Calculated properties

Na2Ba4(O2)5 (space group C2/m) was studied in r2SCAN, where its density equals 4.97 g/cm³, its energy above competing phases equals 12 meV/atom and its cohesive energy equals 4.27 eV/atom.

MgSb4Se7 (space group P-3m1, No. 164) was studied in r2SCAN+rVV10, where its density equals 5.63 g/cm³, its energy above competing phases equals 24 meV/atom and its cohesive energy equals 3.12 eV/atom.